First-principles data

Zr2WNb2C5 [R-3m] by PBEsol → unit cell volume (hexagonal axes) 686.4 Å³, number of atoms in the cell 60, volume per atom 11.44 Å³
intermetallic NbRuRhCu [Pmmm] by r²SCAN → unit cell volume 56.04 Å³, number of atoms in the cell 4
HfC₂N₄ [Pbcn] by r²SCAN → unit cell volume (Z = 4) 452.5 Å³
lanthanum zirconium oxide (La₂Zr₂O₇) [C2/m] by PET-OMAD-S (machine-learned potential) → unit cell volume 404.4 Å³, number of atoms in the cell 22, volume per atom 18.38 Å³
intermetallic Hf₂NbCu [P4/mmm] by r²SCAN → unit cell volume 73.36 Å³, number of atoms in the cell 4, volume per atom 18.34 Å³
dysprosium nickel chloride (Dy₆NiCl₁₀) [P1̄] by r2SCAN+rVV10 → unit cell volume 448.5 Å³, number of formula units Z 1
Zr₂GeSiO₈ [Pmmm] by PBEsol → unit cell volume 130.8 Å³, number of formula units Z 1
La₅P₄Sb [C2/m] by PBEsol → unit cell volume 559.0 Å³, number of atoms in the cell 20